Computed values

| Crystal | Symmetry | Theory | Result |
|---|---|---|---|
| CuPt-ordered In2PAs | R3m | GFN1-xTB (tight binding) | cell volume (hexagonal axes) 326.9 Å³; number of atoms in the cell 12 |
| In<sub>2</sub>NP | P3m1 | GGA-PBE | cell volume 83.94 Å³; number of atoms in the cell 4 |
| La4CoSi | P-1 | r²SCAN | cell volume (Z = 2) 352.4 Å³ |
| rocksalt YS | - | r²SCAN | cell volume (8 atoms) 168.7 Å³; volume per atom 21.09 Å³ |
| MoPd<sub>5</sub> | P-62m | r2SCAN+SOC | cell volume 89.03 Å³; number of atoms in the cell 6 |
| CaRh<sub>3</sub>Ge<sub>2</sub> | P6/mmm | optB88-vdW | cell volume (6 atoms) 106.4 Å³; volume per atom 17.74 Å³ |
| CaPbTe<sub>2</sub> | I4<sub>1</sub>/amd | r2SCAN+rVV10 | cell volume 532.3 Å³; number of atoms in the cell 16 |
| Li<sub>2</sub>PbGeS<sub>2</sub>Se<sub>2</sub> | P2 | GGA-PBEsol | cell volume (Z = 2) 348.7 Å³; volume per atom 21.79 Å³ |
| AlB<sub>3</sub>N<sub>4</sub> | P-43m | PET-OMat-S (machine-learned potential) | cell volume (8 atoms) 56.69 Å³ |
| Rb2TiOs3O12 | C2 | r²SCAN | cell volume 1043 Å³; number of atoms in the cell 72 |
| Mg<sub>3</sub>InGaO<sub>6</sub> | R3m | r²SCAN | cell volume (hexagonal axes, Z = 3) 387.4 Å³; volume per atom 11.74 Å³ |
| Ni7Si3 | C2/m | r²SCAN | cell volume (20 atoms) 211.8 Å³ |